When Li2GeF6 (space group P-31m) is calculated with DFT-r2SCAN, the volume of the conventional unit cell (Z = 1) is 85.90 Å³.
When VMoO5 (space group P4/n) is calculated with LAK, the volume of the unit cell (14 atoms) is 189.1 Å³.
We ran revTPSS on ScAlRu2 (space group Fm-3m) and found that its volume of the conventional unit cell is 234.7 Å³ and its number of formula units Z is 4.
When hexagonal diamond elemental tin is calculated with GFN1-xTB (tight binding), the unit cell volume (4 atoms) is 138.1 Å³.
We ran DFT-r2SCAN on CsPd3Se3 (space group Fmmm) and found that its unit-cell volume is 1544 Å³ and its number of formula units Z is 8.
We ran DFT-r2SCAN on NaBeAs (space group P63/mmc) and found that its cell volume V is 112.0 Å³, its number of formula units Z is 2 and its volume per atom is 18.66 Å³.
When TiReS2Se2 (space group R3m) is calculated with optB88-vdW, the volume of the unit cell (hexagonal axes, 18 atoms) is 359.7 Å³.
When MgHfZnGa (space group Pmmm) is calculated with SCAN+rVV10, the unit cell volume is 67.49 Å³ and the number of formula units Z is 1.